Simulation summary

ZrCl2 [#194]; HSE06+D3; total magnetic moment 0.00 μB per formula unit
Na3Mn2TaS6 [#12]; r2SCAN; total magnetic moment 0.00 μB per formula unit
Y4GaN3 [#194]; r2SCAN+rVV10; total magnetic moment 0.00 μB per formula unit
Y4N3 [#217]; PBEsol; total magnetic moment 0.00 μB per formula unit
Hg3Mn2S3 [#8]; r2SCAN+rVV10; total magnetic moment 0.00 μB per formula unit
KBiS2 [Fd-3m]; r2SCAN+rVV10; total magnetic moment 0.00 μB per formula unit
CsZnF3 [#221]; PBE0; total magnetic moment 0.00 μB per formula unit
LiCaBr5 [#62]; r2SCAN; total magnetic moment 0.00 μB per formula unit